DFT results

With r²SCAN, we obtain for Cu2Al2SeS3 [C2, #5] an average atomic volume at 300 K of 19.31 A^3/atom, a theoretical density at a temperature of 300 K of 3.83 g/cm^3 and a static bulk modulus of 84 GPa.